DFT results

compound, space group, theory, result
beryllium titanium tantalum nitride (Be3Ti5Ta2N9), R3m, DFT (PBE), "volume of the unit cell (hexagonal axes, Z = 3) 522.1 Å³"
TiSi3C4, P3m1, DFT (PBEsol), volume of the unit cell 87.66 Å³; number of formula units Z 1; volume per atom 10.96 Å³
BeK4PAs, R3m, PET-MAD-S 1.6 (machine-learned potential), "volume of the unit cell (hexagonal axes, 21 atoms) 690.7 Å³"
palladium selenide (Pd29Se4), P4mm, DFT-LDA, volume of the unit cell 514.1 Å³; number of atoms in the cell 33
Ti-Au-In compound TiAuIn, F-43m, r2SCAN meta-GGA, volume of the unit cell (Z = 4) 248.8 Å³
manganese iron hydride (MnFe2H), Cm, r2SCAN meta-GGA, volume of the unit cell (16 atoms) 157.8 Å³
BeZn3Se4, P-4m2, r2SCAN meta-GGA, volume of the unit cell (8 atoms) 170.3 Å³
cesium cobalt oxide (Cs2CoO3), I2_12_12_1, r2SCAN+U, volume of the unit cell (Z = 4) 627.4 Å³
gallium aluminum arsenide (Ga2AlAs3), I-4m2, PET-OMAD-S+D3(BJ) (machine-learned potential), volume of the unit cell 265.2 Å³; number of atoms in the cell 12
Nb2VN3, Cm, MACE-MPA-0 (machine-learned potential), volume of the unit cell 244.4 Å³; number of formula units Z 4
Rb5Fe3Cl12, Cm, r2SCAN+U+rVV10, volume of the unit cell 1164 Å³; number of formula units Z 2
Cu, Fm-3m, DFT (PBEsol), volume of the unit cell 45.03 Å³; number of atoms in the cell 4
NbCu2N2Br, P-6m2, DFT-LDA, volume of the unit cell (Z = 1) 75.01 Å³; volume per atom 12.50 Å³
Ti-Ta-Mo compound TiTa2Mo, F-43m, r2SCAN meta-GGA, volume of the unit cell 272.2 Å³; number of formula units Z 4
rock-salt lead sulfide, -, DFT (PBE), volume of the unit cell 219.2 Å³; number of formula units Z 4
ordered PbCd3Se3.5S0.5, Cm, r2SCAN meta-GGA, volume of the unit cell 784.9 Å³; number of atoms in the cell 32